## Ir1 Pd2 Ta1 (Amm2, #38)
DFT-r2SCAN results
reflectance (450 nm): 57 %
reflectance (550 nm): 57 %
reflectance (633 nm): 57 %
reflectance (650 nm): 57 %

## Cu1 Ni1 Sb2 Sr2 (P6̄m2, #187)
r2SCAN+rVV10 results
reflectance (450 nm): 36 %
reflectance (550 nm): 34 %
reflectance (633 nm): 34 %
reflectance (650 nm): 35 %

## Al2 Li2 Pd1 Pt1 Sc2 (P4̄m2, #115)
DFT-r2SCAN results
reflectance (450 nm): 52 %
reflectance (550 nm): 47 %
reflectance (633 nm): 47 %
reflectance (650 nm): 44 %

## Ti2NiGa3 (Pmm2)
DFT-r2SCAN results
reflectance (450 nm): 47 %
reflectance (550 nm): 46 %
reflectance (633 nm): 48 %
reflectance (650 nm): 49 %

## Mn2TaGe (I4/mmm)
DFT-r2SCAN results
reflectance (450 nm): 56 %
reflectance (550 nm): 56 %
reflectance (633 nm): 59 %
reflectance (650 nm): 59 %

## LaAgAl3 (Cmcm)
DFT-r2SCAN results
reflectance (450 nm): 52 %
reflectance (550 nm): 56 %
reflectance (633 nm): 58 %
reflectance (650 nm): 58 %

## C1 Hf1 S1 Sc1 (P3̄m1, #164)
DFT-r2SCAN results
reflectance (450 nm): 36 %
reflectance (550 nm): 33 %
reflectance (633 nm): 36 %
reflectance (650 nm): 36 %

## Ag1 La1 Sc1 Zn1 (F4̄3m, #216)
DFT-r2SCAN results
reflectance (450 nm): 43 %
reflectance (550 nm): 38 %
reflectance (633 nm): 51 %
reflectance (650 nm): 55 %

## Au5 Ca1 La4 (P4/mmm, #123)
DFT-r2SCAN results
reflectance (450 nm): 42 %
reflectance (550 nm): 67 %
reflectance (633 nm): 60 %
reflectance (650 nm): 60 %

## Ga1 Pd4 Sb3 Sr2 (P4̄m2, #115)
DFT-r2SCAN results
reflectance (450 nm): 28 %
reflectance (550 nm): 59 %
reflectance (633 nm): 58 %
reflectance (650 nm): 60 %

## Sr2Ni3ZnAs4 (P-4m2)
DFT-r2SCAN results
reflectance (450 nm): 34 %
reflectance (550 nm): 28 %
reflectance (633 nm): 35 %
reflectance (650 nm): 38 %

## MgIn8Sn2 (C2/m)
DFT-r2SCAN results
reflectance (450 nm): 77 %
reflectance (550 nm): 78 %
reflectance (633 nm): 78 %
reflectance (650 nm): 78 %